Calculated properties

TaZrCN (R3m, no. 160) by DFT-PBEsol → ρ(300 K) 16 μΩ-cm
KIrIn3 (Pm-3m) by DFT (r2SCAN) → enthalpy of formation -0.3 eV per atom
GeZr$_2$C$_2$Sn (I-4m2, no. 119) by DFT (r2SCAN) → volume per atom 19 Å³/atom
Ba4InGa3 (Pmm2) by DFT (r2SCAN) → PDOS(E$_F$) of barium 5d orbitals per eV per atom of Ba 0.71, PDOS(E$_F$) of indium 5s orbitals per eV per atom of In 0.028, PDOS(E$_F$) of indium 5p orbitals per eV per atom of In 0.77, PDOS(E$_F$) of gallium 4s orbitals per eV per atom of Ga 0.025, PDOS(E$_F$) of gallium 4p orbitals per eV per atom of Ga 0.78